Computed values

Formula & Symmetry & Functional & Formation energy per atom [eV atom⁻¹] \\
\hline
Pb$_{2}$Pd$_{3}$K & No. 183 & DFT-PBEsol & -0.21 \\
RbB2F7 & Cm & DFT (r2SCAN) & -3.14 \\